Calculated properties

compound & functional & remark & result \\
\hline
Ni$_{2}$Si (101)/CdSnP$_{2}$ (110) junction & r2SCAN+rVV10 & this method failed a lab check: work of separation & work of separation 2.15 J/m² \\
HfSi$_{2}$ (021)/InVO$_{4}$ (112) junction & r2SCAN+rVV10 & this method failed a lab check: work of separation & work of separation 1.39 J/m² \\
tetragonal BaTiO$_{3}$ (100)/cubic CdS (100) junction, lattice match 2 & r2SCAN+rVV10 & - & work of separation 1.08 J/m²; shortest distance across 2.17 Å; interface dipole 0.369 eV \\
Pb (100)/ferroelectric orthorhombic HfO$_{2}$ (100) junction & r2SCAN+rVV10 & this method failed a lab check: work of separation & work of separation 0.485 J/m² \\